Calculated properties

When LaLuAl2O6 [Imm2] is calculated with PBEsol, the unit-cell volume is 208.2 Å³ and the number of atoms in the cell is 20. When Sc4Co3Ru [Im-3m] is calculated with r²SCAN, the unit-cell volume (Z = 2) is 250.2 Å³.